ordered LuMo₀.₅W₀.₅N₃ in R3; PBEsol; calculated minimum vertical band gap 1.418 eV